Q: What does DFT (LDA) give for a neutral Se vacancy (V_Se) (site 5 of 5) in Cu2CdIn2Se5 (P1) (supercell of 30 atoms)?
A: The calculated gap between filled and empty levels is 0.134 eV.

Q: What does DFT-r2SCAN give for CaAu2Zn2Ga2 (R-3m)?
A: The reflectance (450 nm) is 54 %, the reflectance (550 nm) is 57 %, the reflectance (633 nm) is 64 % and the reflectance (650 nm) is 66 %.

Q: What does DFT-r2SCAN give for Fe3Al2Si3 (P-1)?
A: The elongation of the equilibrium shape is 1.16, the flatness of the equilibrium shape is 1.006, the share of the equilibrium shape on its main form of face is 14 %, the mean surface energy of the equilibrium shape is 2.21 J/m², the formation energy of a 5 nm particle is -0.082 eV per atom and the sphericity of the equilibrium shape is 0.94.

Task: estimate the HSE06 + SOC result for holes in YAgTe2 (P-421m).
Answer: Seebeck coefficient at 900 K (doping 1e+18 per cm³) 605 μV/K, Seebeck coefficient at 900 K (doping 1e+19 per cm³) 409 μV/K, Seebeck coefficient at 900 K (doping 1e+20 per cm³) 227 μV/K and Seebeck coefficient at 900 K (doping 1e+21 per cm³) 101 μV/K

Q: What does DFT-PBEsol give for Mn2Ge (P-62m)?
A: The resistivity at 300 K is 38.0 μΩ cm.

Q: What does optB86b-vdW give for stannite silver zinc tin sulfide?
A: The volume is 22.9 Å³ per atom.

Q: What does r2SCAN+rVV10 give for Ba5GeBi2 (Pnma)?
A: The calculated band gap is 0.70 eV.

Q: What does HSE12s give for strontium zirconium selenide (SrZrSe3) (Pnma) (-1% strain applied along the [001] axis)?
A: The calculated band gap is 0.89 eV.

Q: What does DFT-r2SCAN give for La3FeGaS7 (P63) (300 K)?
A: The frequency below which heat is carried in 100 nm grains (50%) is 39 cm-1 and the frequency below which heat is carried in 100 nm grains (90%) is 132 cm-1.

Q: What does DFT-r2SCAN give for MgAg6Zn12 (R-3m)?
A: The plasma frequency is 6.02 eV, the rms Fermi velocity is 10.1 ×10⁵ m/s, the resistivity times mean free path is 14.4 ×10⁻¹⁶ Ω m², the lowest plasma frequency is 5.24 eV, the highest plasma frequency is 6.38 eV and the resistivity times mean free path along best axis is 13.3 ×10⁻¹⁶ Ω m².

Task: estimate the DFT (LDA) result for tin disulfide (SnS2) (Fd-3m) (remark: doubtful: it includes the strain energy of another functional's geometry).
Answer: energy relative to the octahedral (1T) structure 3.75 meV/atom

Q: What does r2SCAN + SOC give for hexagonal chlorapatite Ca5(PO4)3Cl?
A: The r2SCAN gap with the coupling is 6.18 eV.

Q: What does DFT-r2SCAN give for SrCu2F6 (C2/m)?
A: The elastic constant (C44) is 36.6 GPa, the elastic constant (C55) is 33.5 GPa, the elastic constant (C66) is 9.8 GPa, the elastic constant (C15) is 9.8 GPa, the elastic constant (C25) is -15.5 GPa and the elastic constant (C35) is 5.5 GPa.

Task: estimate the DFT-r2SCAN result for Ce4Fe3B6 (R-3m).
Answer: density 7.34 g/cm³

Q: What does DFT-r2SCAN give for Ba2Ag6AuZn (C2/m)?
A: The states at Fermi level with spin-orbit coupling is 0.46 per eV per atom.

Task: estimate the HSE06 + SOC result for electrons in RbInW2O8 (P-3m1) (remark: The electrons are so heavy that they may hop rather than move in bands, which the calculation assumes).
Answer: Seebeck coefficient at 300 K (doping 1e+18 per cm³) -765 μV/K, Seebeck coefficient at 300 K (doping 1e+19 per cm³) -567 μV/K, Seebeck coefficient at 300 K (doping 1e+20 per cm³) -368 μV/K and Seebeck coefficient at 300 K (doping 1e+21 per cm³) -166 μV/K

Q: What does DFT-r2SCAN give for Ho2CuO4 (Cmce)?
A: The largest altermagnetic splitting is 0.05 eV, the mean altermagnetic splitting is 0.009 eV and the lead of the best altermagnetic order over the best other is 0.0 meV per magnetic atom.

Task: estimate the r2SCAN+rVV10 result for Th2CCl3 (C2/m).
Answer: energy above hull 14 meV/atom, cohesive energy 5.94 eV/atom, density 6.31 g/cm³ and formation energy with spin-orbit coupling -1.873 eV/atom

Task: estimate the DFT-r2SCAN result for MgZn2As2 (P-3m1) (remark: without LO-TO splitting).
Answer: top optical phonon 240 cm⁻¹

Task: estimate the PBE0 result for the Al-N pair (Al_Si–N_O) in zirconium silicate (ZrSiO4) (I41/amd).
Answer: binding energy (positive if they attract) (Al_Si(-1) + N_O(0) → Al_Si–N_O(-1)) -0.24 eV and binding energy (positive if they attract) (Al_Si(-1) + N_O(-1) → Al_Si–N_O(-2)) -0.88 eV

Task: estimate the MGGAC result for BaSb2Te4 (R-3m).
Answer: hole mass (harmonic mean over directions) 0.313 m_e

Q: What does DFT-r2SCAN give for K2BiSi3O9 (R3)?
A: The electrons per atom (filled shells, K 3p) is 6.0, the band centre from the valence band top (filled shells, K 3p) is -12.36 eV, the electrons per atom (filled shells, Bi 6s) is 1.4, the band centre from the valence band top (filled shells, Bi 6s) is -8.75 eV, the electrons per atom (filled shells, Bi 6p) is 1.2 and the band centre from the valence band top (filled shells, Bi 6p) is -5.11 eV.

Q: What does r2SCAN+rVV10 give for CrSAt (Pmmn)?
A: The site moments (Cr) is 2.81 μB, the site moments (S) is -0.10 μB and the site moments (At) is -0.05 μB.

Q: What does r2SCAN + SOC give for K2S5 (P212121)?
A: The undoped Seebeck coefficient (900 K) is -670 μV/K.